Computed values

- YAuSb (space group F-43m): r2SCAN+rVV10 volume 25.5 Å³/atom